Computed values

crystal, space group, method, result
TlSb2O4Br, P4/mmm, LDA, unit cell volume 123.5 Å³; number of formula units Z 1; volume per atom 15.44 Å³
SrMgGa3, I-4m2, HSE12, unit cell volume (10 atoms) 222.0 Å³